First-principles data

| formula | symmetry | method | unit cell volume (8 atoms) [Å³] |
|---|---|---|---|
| trigonal ordered CdSe0.75Te0.25 | P3m1 | SevenNet-l3i5 (machine-learned potential) | 252.3 |